MACE-MPA-0 (machine-learned potential) predicts that RhCo (space group Pm-3m) has a volume of the conventional unit cell of 25.98 Å³, a number of formula units Z of 1 and a volume per atom of 12.99 Å³.
r2SCAN+rVV10 predicts that WMo2Te4Se2 (space group P3m1) has a volume of the conventional unit cell (9 atoms) of 221.6 Å³.
MACE-MPA-0 (machine-learned potential) gives CaPdGa (space group P21/c) a volume of the conventional unit cell of 257.4 Å³ and a number of formula units Z of 4.
PET-OMat-S (machine-learned potential) gives ZnSb2 (space group Pna21) a volume of the conventional unit cell of 389.9 Å³ and a number of atoms in the cell of 12.
DFT-HSE06 predicts that HfTa2SiB2O12 (space group I41md) has a volume of the conventional unit cell (Z = 4) of 683.3 Å³.
EAM (force field) predicts that molybdenum (space group P6/mmm) (remark: doubtful: it relaxed to a cell whose proportions differ from the given one's by over 8%) has a volume of the conventional unit cell (3 atoms) of 50.81 Å³ and a volume per atom of 16.94 Å³.
BLYP gives rock-salt zirconium(III) nitride a volume of the conventional unit cell (8 atoms) of 100.5 Å³ and a volume per atom of 12.56 Å³.
DFT-HSE06 predicts that VRh3 (space group R-3m) has a volume of the conventional unit cell (hexagonal axes, 12 atoms) of 158.5 Å³ and a volume per atom of 13.20 Å³.
DFT-r2SCAN predicts that ScW4Mo5 (space group P4/mmm) has a volume of the conventional unit cell (10 atoms) of 162.0 Å³.
DFT-HSE06 predicts that Co2Sn3Pb (space group Fmm2) has a volume of the conventional unit cell of 439.4 Å³ and a number of formula units Z of 4.
r2SCAN+rVV10 predicts that LiIn2SbN4 (space group Pmn21) has a volume of the conventional unit cell of 229.1 Å³, a number of formula units Z of 2 and a volume per atom of 14.32 Å³.
DFT-PBEsol gives HfWO4 (space group P4/mmm) a volume of the conventional unit cell of 60.90 Å³, a number of formula units Z of 1 and a volume per atom of 10.15 Å³.
PBEsol+D3 predicts that cubic barium difluoride (space group Fm-3m) has a volume of the conventional unit cell (12 atoms) of 229.0 Å³ and a volume per atom of 19.08 Å³.
r2SCAN+U predicts that BiCoGeO5 (space group Pbam) has a volume of the conventional unit cell (Z = 4) of 357.8 Å³.
PBE+D3(BJ) gives WSTe (space group Pm) a volume of the conventional unit cell of 125.4 Å³ and a number of atoms in the cell of 6.
DFT-PBEsol gives HfGa2-type TiAl2 a volume of the conventional unit cell (24 atoms) of 372.7 Å³.
r2SCAN+rVV10 gives Ca2PdSb (space group Fm-3m) a volume of the conventional unit cell of 388.2 Å³ and a number of atoms in the cell of 16.
DFT-r2SCAN gives BaMg2AgAu (space group I4mm) a volume of the conventional unit cell (Z = 2) of 258.8 Å³ and a volume per atom of 25.88 Å³.
DFT-r2SCAN predicts that Mn2Ir2Al (space group P4/mmm) has a volume of the conventional unit cell of 137.8 Å³, a number of atoms in the cell of 10 and a volume per atom of 13.78 Å³.
PET-OMat-S (machine-learned potential) predicts that ordered Mg0.75Zn0.25S (space group Pm-3m) has a volume of the conventional unit cell of 140.7 Å³, a number of atoms in the cell of 8 and a volume per atom of 17.58 Å³.
GFN1-xTB (tight binding) gives CdZnGa4O8 (space group F-43m) a volume of the conventional unit cell of 665.5 Å³ and a number of formula units Z of 4.
DFT-PBEsol gives Mn4CoPtNi4 (space group P4/m) (remark: not the ground state) a volume of the conventional unit cell (Z = 1) of 116.5 Å³ and a volume per atom of 11.65 Å³.
DFT-PBEsol predicts that elpasolite K2NaCuF6 has a volume of the conventional unit cell (40 atoms) of 557.2 Å³.
r2SCAN+rVV10 gives La3SbO3 (space group C2/m) a volume of the conventional unit cell (28 atoms) of 614.6 Å³.
PET-OMAD-S (machine-learned potential) gives ScGaAl2N4 (space group Cmmm) a volume of the conventional unit cell of 149.7 Å³ and a number of formula units Z of 2.
DFT-PBEsol predicts that Sc3CoNi2 (space group P4/mmm) has a volume of the conventional unit cell (6 atoms) of 89.98 Å³.
DFT-PBE gives LaNiGa2 (space group Cmmm) a volume of the conventional unit cell (Z = 4) of 321.6 Å³.
r2SCAN+rVV10 predicts that ZnAlAsSe (space group R3m) has a volume of the conventional unit cell (hexagonal axes, 12 atoms) of 270.7 Å³.
DFT-PBEsol predicts that ScInAlGaO6 (space group R3) has a volume of the conventional unit cell (hexagonal axes) of 316.7 Å³ and a number of atoms in the cell of 30.
DFT-HSE06 predicts that Cu3PS4 (space group I-42m) has a volume of the conventional unit cell of 281.6 Å³ and a number of formula units Z of 2.
DFT-PBEsol predicts that 2H-SiGe has a volume of the conventional unit cell of 84.77 Å³ and a number of formula units Z of 2.
DFT-r2SCAN gives MnAu2 (space group Pnma) a volume of the conventional unit cell (Z = 4) of 201.8 Å³ and a volume per atom of 16.82 Å³.